DFT results

Fddd TiGe2(010) on Fm-3m Au(111) by r2SCAN+rVV10 → ideal work of separation (W_sep) 2.31 J/m2, minimum atom–atom distance between film and substrate 2.50 Å, work function of TiGe2 minus that of Au -0.61 eV
Pm-3m HfIr3(111) on Pm-3m ScRh3(111) by r2SCAN+rVV10 → ideal work of separation (W_sep) 5.29 J/m2, minimum atom–atom distance between film and substrate 2.76 Å, work function of HfIr3 minus that of ScRh3 0.62 eV
F-43m SiC (110) grown on Fd-3m ZnGa2O4 (110) by r2SCAN+rVV10 → ideal work of separation (W_sep) 2.28 J/m2, minimum atom–atom distance between film and substrate 1.68 Å, interfacial dipole energy 0.846 eV
Im-3m Na (110) grown on R-3m CaCN2 (01-12) by r2SCAN+rVV10 (remark: this method failed a lab check: work of separation) → ideal work of separation (W_sep) 0.326 J/m2
Fm-3m SrO (100) grown on Cmc21 Bi2SiO5 (110) by r2SCAN+rVV10 → ideal work of separation (W_sep) 0.914 J/m2, minimum atom–atom distance between film and substrate 2.11 Å, interfacial dipole energy -0.508 eV
R3m BaTiO3 (11-20) grown on F-43m AlP (110) by r2SCAN+rVV10 → ideal work of separation (W_sep) 1.76 J/m2, minimum atom–atom distance between film and substrate 1.83 Å, interfacial dipole energy -2.21 eV
F-43m LiAlGe (110) grown on R-3m LiRhO2 (10-14) by r2SCAN+rVV10 → ideal work of separation (W_sep) 2.28 J/m2, minimum atom–atom distance between film and substrate 1.81 Å, interfacial dipole energy 0.37 eV
I-42d AgGaS2 (101) grown on Ia-3 Pr2O3 (100) by r2SCAN+rVV10 → ideal work of separation (W_sep) 0.99 J/m2, minimum atom–atom distance between film and substrate 1.80 Å, interfacial dipole energy 2.02 eV
P63/mmc Os(0001) on Pm-3n Nb3Au(111) by r2SCAN+rVV10 → ideal work of separation (W_sep) 5.12 J/m2, minimum atom–atom distance between film and substrate 2.53 Å, work function of Os minus that of Nb3Au 1.42 eV
P63/mmc MoS2 (0001) grown on P63/mmc WSe2 (0001) by r2SCAN+rVV10 → ideal work of separation (W_sep) 0.386 J/m2, minimum atom–atom distance between film and substrate 3.59 Å, interfacial dipole energy 0.220 eV
I4/mcm Ta2B (101) grown on R-3m GeSb2Te4 (0001) by r2SCAN+rVV10 (remark: this method failed a lab check: work of separation) → ideal work of separation (W_sep) 2.21 J/m2
R-3m Sb2Te3 (0001) grown on R-3m Bi2Te3 (0001) by r2SCAN+rVV10 → ideal work of separation (W_sep) 0.326 J/m2, minimum atom–atom distance between film and substrate 3.88 Å, interfacial dipole energy 0.0276 eV
I4/mmm BaO2 (001) grown on Fm-3m BaO (100) by r2SCAN+rVV10 → ideal work of separation (W_sep) 0.952 J/m2, minimum atom–atom distance between film and substrate 2.51 Å, interfacial dipole energy 0.907 eV
Fm-3m Ag (100) grown on I4/mcm Ta2B (001) by r2SCAN+rVV10 → ideal work of separation (W_sep) 3.33 J/m2, minimum atom–atom distance between film and substrate 2.80 Å, work function of Ag minus that of Ta2B -0.697 eV
I-42d AgAlSe2 (101) grown on C2/m Ga2O3 (100) by r2SCAN+rVV10 → ideal work of separation (W_sep) 0.622 J/m2, minimum atom–atom distance between film and substrate 1.83 Å, interfacial dipole energy 1.15 eV
P42/mnm MgF2 (110) grown on Cmc21 BaMgF4 (010) by r2SCAN+rVV10 → ideal work of separation (W_sep) 0.587 J/m2, minimum atom–atom distance between film and substrate 2.02 Å, interfacial dipole energy 2.11 eV